DFT results

r2SCAN+rVV10 gives rhombohedral Y₃K₃TeS₈ [R3̄m] an average K Bader charge of 0.82 e, an average Y Bader charge of 2.03 e, an average Te Bader charge of 1.29 e and an average S Bader charge of -1.23 e.